GaAlO3 in R32 was studied in r²SCAN, where its in-plane electron effective mass m*ab equals 0.33 mₑ and its electron effective mass along [001] equals 0.37 mₑ.

Within RPBE, the (010) surface of Cu2Fe13Si4 in Cmcm (remark: on (010), next to Cu) is found to have a RPBE energy barrier for dissociative chemisorption of H2(g) of 0.90 eV.